Within r2SCAN, HfVMn4 (R3m) is found to have a ⟨q_Bader⟩(Hf) of 1.27 e, a ⟨q_Bader⟩(V) of 0.63 e and a ⟨q_Bader⟩(Mn) of -0.48 e.

Within LDA, trigonal Ga1 P1 S1 Si1 (No. 156) (remark: doubtful) is found to have a conduction-band effective mass of 0.30 mₑ.

ScHfZn2 (P4/mmm) was studied in r2SCAN, where its occupation n_3d per Sc atom equals 2.1, its occupied Sc 3d band center relative to the Fermi level equals -1.57 eV, its occupation n_5d per Hf atom equals 3.6, its occupied Hf 5d band center relative to the Fermi level equals -1.80 eV, its occupation n_3d per Zn atom equals 9.9 and its occupied Zn 3d band center relative to the Fermi level equals -7.26 eV.

Pb2ZrTiO6(110) [perovskite (100)] on top of As2Se3(010) was studied in r2SCAN+rVV10 with HSE06 band edges, where its valence band discontinuity ΔEv (positive if higher in the film) equals 0.05 eV.

Within r2SCAN+rVV10 with HSE06 band edges, a GaS/SbI3 van der Waals heterostructure (remark: this method failed a lab check: barrier for holes) is found to have a valence band discontinuity ΔEv (positive if higher in the bottom layer) of 0.371 eV.

Within r2SCAN+rVV10 with HSE06 band edges, rhombohedral Al2O3(0001) on top of hexagonal MoTe2(0001) is found to have a valence band discontinuity ΔEv (positive if higher in the film) of -1.89 eV and a conduction band discontinuity ΔEc (positive if higher in the film) of 5.10 eV.

Within PET-OMat-S (machine-learned potential), a neutral native Al interstitial (Al(i)) in trigonal Ag1 Al1 Y1 (No. 157) (54 atoms per supercell, pure elements as reference) is found to have a defect formation energy of 1.71 eV.

Within r2SCAN+rVV10, Im-3m W(100) on Im-3m Cr(100) is found to have a work of separation of 3.97 J m⁻² and a smallest cross-interface atomic separation of 2.36 Å.